DFT-r2SCAN gives ScPd7Au4 (space group P-1, no. 2) an enthalpy of formation of -0.37 eV/atom.
rev-vdW-DF2 predicts that hexagonal GST has a net magnetization of 0.00 Bohr magnetons per atom.
DFT-HSE06 predicts that Co_Zr in tetragonal zirconia (remark: further charges may be stable) has an emission FWHM at 300 K for electron capture in charge state -1 of 0.70 eV.
r2SCAN+rVV10 gives Bi2Sn2Te5 (space group P-3m1, no. 164) an enthalpy of formation of -0.26 eV/atom.
DFT-PBEsol predicts that Cs2SeCl4Br2 (space group I4/mmm, no. 139) has a Debye temperature from elastic constants of 138.2 K.
r2SCAN+rVV10 gives Ba2Ca2Sb2O (space group I4/mmm, no. 139) (at 300 K) a third- to second-order force ratio F_3/F_2 in percent at classical thermal displacements of 16, a percentage of the inverse lifetime of heat-carrying phonons due to four-phonon collisions of 13 and an off-diagonal contribution to lattice thermal conductivity in percent of 3.
DFT-r2SCAN gives CsTlZrF6 (space group P312, no. 149) a Bader partial charge averaged over Cs sites of 0.95 e, a Bader partial charge averaged over Tl sites of 0.90 e, a Bader partial charge averaged over Zr sites of 2.86 e and a Bader partial charge averaged over F sites of -0.79 e.
r2SCAN+U predicts that MnSnGeO6 (space group P42nm) has a T_C of 18 K, a MFA critical temperature T_c of 28 K, a Θ_CW of 28 K, an energy width of the spin-wave spectrum of 12 meV, a spin-wave stiffness constant D of 9.3 meV Å² and an exchange constant A of 0.12 pJ/m.
DFT-r2SCAN gives La2MnPt3As4 (space group P-4m2) a volumetric mass density of 10.2 g cm⁻³.
DFT-r2SCAN gives Cu3Au2Zn3 (space group Pmmm, no. 47) a bare Drude plasma energy of 8.74 eV, an unscreened plasma energy (minimum over polarisation directions) of 8.63 eV, a plasmonic quality factor −ε_1/ε_2 at 633 nm of 2.8, a solar absorptance of an opaque sample of 18 %, a daylight transmittance of a 10 nm film of 42 % and a spectral width of the hyperbolic regime of 0.00 eV.
r2SCAN with HSE06 band edges predicts that the V2B3–CdS(0001) interface (remark: this method failed its lab check) has a φ_Bn of 0.29 eV and a φ_Bp of 1.87 eV.
r2SCAN+U+rVV10 predicts that Ag5MnCl8 (space group I-4) has a Bader partial charge averaged over Ag sites of 0.67 e, a Bader partial charge averaged over Mn sites of 1.45 e and a Bader partial charge averaged over Cl sites of -0.60 e.